Simulation summary

| compound | space group | theory | result |
|---|---|---|---|
| SrPtGa | P6_3/mmc, #194 | r²SCAN | unscreened free-carrier plasma energy ħω_p 5.53 eV; minimum principal-axis bare plasma energy ħω_p,min 4.06 eV; lowest plasmon frequency 11.59 eV; localised surface plasmon Q factor (−ε1/ε2) for 633 nm light 0.56; fraction of incident sunlight absorbed by an opaque specimen 37 %; visible light transmittance of a 10 nm film 43 % |
| MgRuIr6 | P4/mmm | r²SCAN | unscreened free-carrier plasma energy ħω_p 5.74 eV; minimum principal-axis bare plasma energy ħω_p,min 4.47 eV; localised surface plasmon Q factor (−ε1/ε2) for 633 nm light 0.45; fraction of incident sunlight absorbed by an opaque specimen 25 %; visible light transmittance of a 10 nm film 8 %; bandwidth of hyperbolic dispersion 0.00 eV |